Simulation summary

* NbSiO4 (space group Pnma, No. 62): DFT-r2SCAN density 4.43 g/cm³, E_hull (compound itself excluded from the hull) 82 meV per atom, cohesive energy 6.57 eV/atom
* BaSrYNbO6 (space group P-1, No. 2): DFT-r2SCAN electron band mass 0.95 m_e
* LuNi4Ga2Al (space group R-3m), -1% biaxial strain in the (10-10) plane: DFT-r2SCAN lattice parameter a 4.054 angstrom, c lattice constant 23.09 angstrom, density 8.819 g/cm³, mean distance to the closest neighbouring atom 2.417 angstrom, minimum first-shell distance around Ga 2.376 angstrom, longest center-to-vertex distance in the Ga coordination polyhedron 3.129 angstrom
* Ti3PtN (space group Imma, No. 74): DFT-r2SCAN average atomic basin volume of titanium from Bader analysis 9.6 Å^3, average atomic basin volume of platinum from Bader analysis 28.3 Å^3, average atomic basin volume of nitrogen from Bader analysis 11.1 Å^3
* Sb3O(PO4)3 (space group P21/m): r²SCAN shifted to the HSE06 gap calculated energy difference ΔE (absorption onset minus band gap) 0.00 eV, E_onset (direct absorption, α = 10/μm) 4.09 eV, α_dir(589 nm) 0.00 per μm, ideal PCE at 0.5 μm absorber thickness (direct transitions only) 12.6 %
* Au4InSn5 (space group Immm, No. 71): DFT-r2SCAN partial DOS of Au 5d states at EF per eV and Au atom 0.080, partial DOS of In 5s states at EF per eV and In atom 0.10, partial DOS of In 5p states at EF per eV and In atom 0.40, partial DOS of Sn 5s states at EF per eV and Sn atom 0.078, partial DOS of Sn 5p states at EF per eV and Sn atom 0.41
* C2H18N8O8P2 (space group P-1, No. 2), valence-band holes: r²SCAN + SOC absolute Seebeck coefficient S(T = 300 K) at doping level N = 1e+18 cm⁻³ 666 μV/K, absolute Seebeck coefficient S(T = 300 K) at doping level N = 1e+19 cm⁻³ 467 μV/K, absolute Seebeck coefficient S(T = 300 K) at doping level N = 1e+20 cm⁻³ 270 μV/K, absolute Seebeck coefficient S(T = 300 K) at doping level N = 1e+21 cm⁻³ 86 μV/K
* SrSeO3 (strontium selenite) (space group P2_1/c, No. 14): r²SCAN+rVV10 shifted to the HSE06 gap RI at 589 nm (vibration direction 19° from a) 1.82, refractive index n along [010] at λ = 589 nm 1.89, RI at 589 nm (24° from the c axis) 1.93